First-principles data

formula & symmetry & theory & result \\
\hline
Ba$_2$Be$_2$SnO$_6$ & R-3m & DFT-HSE06 & unit-cell volume (hexagonal axes) 433.9 Å³; number of formula units Z 3 \\
pyrochlore Lu2Zr2O7 & Fd-3m & DFT-PBE & unit cell volume 1146 Å³; number of atoms in the cell 88 \\
Cd$_2$SSe & P-4m2 & Stillinger-Weber (force field) & volume of the unit cell 104.9 Å³; number of formula units Z 1 \\
α-silver gallium oxide & R-3m & PBE0 & conventional cell volume (hexagonal axes) 144.2 Å³; number of formula units Z 3; volume per atom 12.02 Å³ \\
Sr$_2$PtN$_2$ & I4/mmm & DFT-r2SCAN & unit cell volume (Z = 2) 190.8 Å³ \\
RhCu$_2$ & P-3m1 & DFT-r2SCAN & cell volume (Z = 1) 37.21 Å³ \\
Ba$_2$CdAs$_2$ & Cmc2$_1$ & r2SCAN+rVV10 & volume of the unit cell 645.2 Å³; number of atoms in the cell 20 \\
Cs$_2$AgCrS$_4$ & Fddd & r2SCAN+rVV10 & unit cell volume 1880 Å³; number of atoms in the cell 64 \\
K3AgU2S6 & C2/m & r2SCAN+rVV10 & unit cell volume 612.7 Å³; number of atoms in the cell 24; volume per atom 25.53 Å³ \\
Y$_4$ZrSc$_3$P$_4$ & C2/m & DFT-r2SCAN & volume of the unit cell 501.4 Å³; number of atoms in the cell 24 \\
L10 PtZn & P4/mmm & DFT (LDA) & cell volume (2 atoms) 27.05 Å³; volume per atom 13.52 Å³ \\
C12H12N2S2 & P21 & r2SCAN+rVV10 & unit cell volume (Z = 2) 574.0 Å³; volume per atom 10.25 Å³ \\
Hf(AsO4)Cl & C2/c & DFT-r2SCAN & unit-cell volume (28 atoms) 480.5 Å³ \\
ThTcCoSi$_2$ & I-4m2 & DFT-r2SCAN & volume of the conventional unit cell 166.7 Å³; number of formula units Z 2 \\
MgHfAuZn & F-43m & PBEsol+SOC & unit-cell volume 278.2 Å³; number of formula units Z 4 \\
ZrTi3C4 & Cmmm & DFT-r2SCAN & conventional cell volume (16 atoms) 174.5 Å³ \\
CuHg$_2$GaSe$_4$ & I-42m & HSEsol & cell volume 395.2 Å³; number of formula units Z 2 \\
AlBiSc$_2$O$_6$ & R32 & MACE-MPA-0 (machine-learned potential) & conventional cell volume (hexagonal axes, Z = 3) 380.3 Å³ \\
Rb$_4$NiO$_4$ & C2/m & DFT-r2SCAN & cell volume (18 atoms) 358.8 Å³ \\
Mg$_3$La$_3$Pt$_2$Ni & P-62m & DFT-PBEsol & cell volume (Z = 1) 201.2 Å³ \\
Pd5Au2Cu & I4/mmm & WC & unit-cell volume 237.3 Å³; number of formula units Z 2 \\
Nb & Im-3m & DFT-PBEsol & unit cell volume 34.98 Å³; number of atoms in the cell 2 \\
Sr$_2$Y$_2$Bi$_2$P & I4/mmm & r2SCAN+rVV10 & unit-cell volume (14 atoms) 469.8 Å³; volume per atom 33.56 Å³ \\
Mg5Se4S & I-4 & DFT-r2SCAN & unit cell volume 510.6 Å³; number of formula units Z 2; volume per atom 25.53 Å³ \\